First-principles data

1. WMoS3Se (space group P3m1), +2.4% biaxial strain in the (0001) plane: GFN1-xTB (tight binding) (remark: doubtful: it relaxed to a cell whose proportions differ from the given one's by over 8%) electron effective mass m* 0.88 m₀
2. CsBi2ClF6 (space group Imm2, orthorhombic): HSE06 computed electronic band gap 5.6 eV
3. calciborite (calcium metaborate) (space group Pccn, orthorhombic): an optimally tuned hybrid computed electronic band gap 9.8 eV
4. Sr3Al2Si2 (space group Immm, orthorhombic): PBEsol electron-phonon resistivity at 300 K 47 μΩ·cm